Computed values

CuAl2PN4 in I-42m
functional: derived from r2SCAN and from AFQMC on cohesion (with the RPA's size correction)
volume-normalised AFQMC cohesive energy: 0.525 eV/Å³